Simulation summary

crystal	symmetry	system	method	remark	result
Cu5GaGe	Cmcm	-	r2SCAN	-	absorption of a small sphere in water (400 to 700 nm) 19 μm²/μm³; absorption of a small sphere in water (700 to 1350 nm) 4.0 μm²/μm³
InAgZn	P-6m2	-	WC	-	density of states within about 0.2 eV of the Fermi level 0.265 states/eV per atom; mean Fermi velocity 11.80 10⁵ m/s
Ta2Se	C2/m	-	r2SCAN	-	states at Fermi level with spin-orbit coupling 0.46 per eV per atom
InGeTaS5	P-1	-	r2SCAN	-	calculated gap slope with log volume 2.91 eV; calculated least direct gap slope with log volume 2.80 eV
Na3AcPu2S6	C2/m	-	r2SCAN	-	formation energy -1.99 eV per atom
CaMnGe	P4/nmm	-	r2SCAN	-	mean linear thermal expansion (100 K) 9.5 ppm/K; mean linear thermal expansion (200 K) 13.2 ppm/K; mean linear thermal expansion (300 K) 14.1 ppm/K; mean linear thermal expansion (400 K) 14.4 ppm/K; mean linear thermal expansion (500 K) 14.6 ppm/K; mean linear thermal expansion (700 K) 14.7 ppm/K
calcite-type vanadium(III) borate	-	start: r²SCAN	spin-polarised G0W0@r²SCAN (with r²SCAN+U's spin-orbit coupling added)	-	splitting of the conduction edge between the spins by G0W0 from r2SCAN with spin-orbit coupling 1.32 eV; margin from the conduction edge up to the lowest empty d level by G0W0 from r2SCAN with spin-orbit coupling 0.00 eV
yttrium aluminum garnet (Y3Al5O12)	-	Ti incorporated on the Y sublattice (Ti_Y)	DD-RSH-CAM	-	transition level above valence band (+1/0) 3.17 eV; transition level below conduction band (+1/0) 4.98 eV; transition level above valence band (0/-1) 6.08 eV; transition level below conduction band (0/-1) 2.06 eV
Ho8Rh5C12	C2/m	-	r2SCAN	-	states at the Fermi level per eV per atom of its element (Ho 5d) 0.21; states at the Fermi level per eV per atom of its element (Rh 4d) 0.24; states at the Fermi level per eV per atom of its element (C 2p) 0.11
C10H12Br4N2Pb	C2/m	(110) surface plane, terminated by PbBr2 over 2 H, from the bulk band edges	r²SCAN+rVV10	-	surface electron affinity 5.18 eV
Hf3Ti2Se8Te2	Cm	atomically thin sheet, 1 monolayer	r2SCAN	-	density of states within about 0.2 eV of the Fermi level 0.227 states/eV per atom
AgCd2AlTe4	I-42m	-	HSE06	-	formation energy -0.55 eV per atom
Hf3Sc5In	Imm2	-	r²SCAN+SOC	doubtful: it includes the strain energy of another functional's geometry	energy of mixing from Sc8In and Hf8In in the I4/mmm structure 49.97 meV/atom
NdRuGe	P4/nmm	-	r2SCAN	-	formation energy -0.72 eV per atom
Ni4Re	I4/m	-	PBEsol	-	volume 11.1 Å³ per atom
Cu2GaAlO4	P-3m1	+0.8% biaxial strain parallel to (0001)	r2SCAN	-	lattice constant a 2.931 Å; lattice constant c 11.37 Å; density 5.650 g/cm³; mean distance to the nearest neighbour 1.884 Å; shortest distance from Ga to its first shell of neighbours 1.979 Å; longest distance from Ga to its first shell of neighbours 1.979 Å
SrMgAgGa2	Imm2	-	r2SCAN	-	interband ε2 (3 eV) 12; interband ε2 (5 eV) 4.0
MgO(100) (Fm-3m)/Pb2OClF(010) (Cmme) junction	-	-	r²SCAN+rVV10 with HSE06 band edges	-	valence offset (film less substrate) 0.916 eV; conduction offset (film less substrate) 4.27 eV
Zn2SiO4-III	Pnma	O vacancy, site 4c at 0.39 0.25 0.86	HSE06	further charges may be stable	transition level above valence band (+2/0) 2.23 eV; transition level below conduction band (+2/0) 2.47 eV
LiBiOSe	P4/nmm	-1.5% biaxial strain parallel to (001)	AM05+SOC	-	volume 17.3 Å³ per atom
L12 Ni3Ge	-	[111] axis strained by +1.6%, remaining dimensions unchanged	HSE06	-	calculated band gap 0.00 eV
Mg3ZnO4	Pm-3m	-1% biaxial strain in the (001) plane	LDA	-	calculated band gap 2.58 eV
CuCoScF7	P21/c	-	r²SCAN+U	the magnetic order is undecided	largest atomic moment 2.60 μB; magnetisation 0.19 T; lead of parallel spins over the best other order -9 meV per magnetic atom
Hf4AlSnC2	P-6m2	119Sn Mössbauer spectrum	r2SCAN	-	isomer shift against CaSnO3 or SnO2 (Sn) 2.01 mm/s; quadrupole splitting (Sn) 2.42 mm/s; field gradient Vzz (Sn) -29.2 ×10²¹ V/m²; field gradient's asymmetry (Sn) 0.00
AgInGe2O6	R3	-	SevenNet-0 (machine-learned potential)	-	lowest optical phonon at the zone centre (negative if imaginary) 81.11 cm⁻¹
In2O3(100) (Ia-3) grown on SiO2(10-11) (P3221), fit 2	-	-	r²SCAN+rVV10	-	shortest distance across 1.56 Å
Rh3Pt3Sn2	Pmmm	-	r2SCAN	-	bulk modulus 224 GPa
SrYPuO6	P-31c	-	r²SCAN+U	-	sizes of spin moments (with spin-orbit coupling, Pu) 1.12 μB; net spin moment (with spin-orbit coupling) 0.96 μB per formula unit
Mg2HgZn2Se5	R3m	uniaxial strain ∥ [11-20]: +2%	r2SCAN	-	energy relative to the unstrained cell 1.703 meV/atom; uniaxial stress, positive in tension 1.066 GPa
Sr3Ni2Cu2Sb4	P-3m1	-	r²SCAN+rVV10	-	electrons per atom (filled shells, Ni 3d) 8.9; band centre from the Fermi level (filled shells, Ni 3d) -1.71 eV; electrons per atom (filled shells, Cu 3d) 9.8; band centre from the Fermi level (filled shells, Cu 3d) -3.10 eV; electrons per atom (filled shells, Sb 5s) 1.7; band centre from the Fermi level (filled shells, Sb 5s) -9.68 eV
Al4P3Sb	Amm2	-	HSE06	-	calculated smallest direct gap 1.130 eV
Mg6SeTe5	R3	-	r2SCAN	-	density 3.682 g/cm³; mean distance to the nearest neighbour 2.709 Å; lattice constant a 7.821 Å; lattice constant c 22.04 Å; mean distance from the Mg site to its 4 nearest neighbours 2.764 Å